At the Stillinger-Weber (force field) level, Cd3Se2Te (space group Imm2) shows a unit cell volume (12 atoms) of 355.9 Å³.

According to DFT-PBEsol, KLiSe2 (space group P6_3/mmc) has a cell volume V of 215.4 Å³ and a number of formula units Z of 2.

According to DFT-r2SCAN, CaIrIn4 (space group Cmcm) has a unit cell volume of 560.9 Å³, a number of atoms in the cell of 24 and a volume per atom of 23.37 Å³.

According to PW91, NiPtAs4 (space group P2_1/c) has a volume of the unit cell (12 atoms) of 210.5 Å³.